Computed values

## orthorhombic Zr<sub>6</sub>VIr<sub>5</sub> (Cmmm, orthorhombic)
DFT (r2SCAN) results
energy above hull (E<sub>hull</sub>): 105 meV/atom
atomization energy per atom: 6.96 eV/atom
DOS at E<sub>F</sub>: 0.60 per eV per atom
unrenormalised electronic heat capacity coefficient: 17.0 mJ/(mol K²)
mass density: 12.16 g cm⁻³
formation energy with SOC: -0.754 eV/atom

## orthorhombic Sr<sub>4</sub>Ni (Cmce, orthorhombic)
r2SCAN+rVV10 results
energy above hull (E<sub>hull</sub>): 52 meV/atom
atomization energy per atom: 2.49 eV/atom
DOS at E<sub>F</sub>: 0.66 per eV per atom
unrenormalised electronic heat capacity coefficient: 7.80 mJ/(mol K²)
mass density: 3.10 g cm⁻³

## monoclinic La<sub>2</sub>Rh<sub>2</sub>Ga<sub>3</sub> (C2/m, monoclinic)
DFT (r2SCAN) results
energy above hull (E<sub>hull</sub>): 61 meV/atom
atomization energy per atom: 4.71 eV/atom
DOS at E<sub>F</sub>: 0.61 per eV per atom
unrenormalised electronic heat capacity coefficient: 10.01 mJ/(mol K²)
mass density: 8.01 g cm⁻³

## orthorhombic Hf<sub>6</sub>CuC<sub>4</sub> (Cmcm, orthorhombic)
DFT (r2SCAN) results
energy above hull (E<sub>hull</sub>): 1 meV/atom
atomization energy per atom: 7.46 eV/atom
DOS at E<sub>F</sub>: 0.31 per eV per atom
unrenormalised electronic heat capacity coefficient: 7.9 mJ/(mol K²)
mass density: 12.48 g cm⁻³
formation energy with SOC: -0.869 eV/atom